Computed values

According to r2SCAN, ordered Sc0.25Ga0.25Al0.5N in Cmmm, orthorhombic (uniaxial [100] strain of +1.2%) has an a-axis lattice constant of 6.029 Å, a cell length b of 8.369 Å, a c-axis lattice parameter of 3.007 Å, a calculated density of 4.918 g/cm³, an average nearest-neighbor distance of 2.080 Å and a shortest center-to-vertex distance in the Ga coordination polyhedron of 2.042 Å.
At the r2SCAN level, Mo4ErNa5O16 in I4_1/a, tetragonal shows a hole effective mass in the ab plane of 12 m_e and a m_h* along c of 14 m_e.
According to r2SCAN+rVV10, MnRbP2S7 in C2, monoclinic has a transport spin polarisation of 100 %.
At the r2SCAN level, MgSr2O2Cl2 in I4/mmm, tetragonal shows an abs(C_Q) for Mg of 23.2 MHz, a highest ν_NQR(Mg) of 6.96 MHz, an EFG V_zz (O) of -1.48 ×10²¹ V/m², an EFG asymmetry parameter η at the O site of 0.81, an abs(C_Q) for O of 0.916 MHz and a highest ν_NQR(O) of 0.250 MHz.
According to HSE06, the Zn5Cu4Rh(101) surface in P4/mmm, tetragonal (d_slab = 11.6 Å) (remark: doubtful: it includes the strain energy of another functional's geometry) has a γ_surf of 1.56 J/m2.
At the HSE06 level, MoLaO4 in P2_1/c, monoclinic shows an E_f of -2.65 eV/atom.
According to r2SCAN, Pd4Mg8Sr in I4/mmm, tetragonal has an average volume of strontium atoms by Bader partitioning of 20.1 Å3, an average volume of magnesium atoms by Bader partitioning of 9.4 Å3 and an average volume of palladium atoms by Bader partitioning of 40.0 Å3.
At the r2SCAN+U level, CrMoSiO6 in P42nm shows an ab-plane effective electron mass of 1.7 m_e and an electron effective mass along the c axis of 36 m_e.